We ran r2SCAN on ZrNbRh6 (P63/mmc) and found that its ρph(300 K) along the best-conducting direction (r2SCAN, SOC-corrected where applicable) is 14.50 μΩ·cm.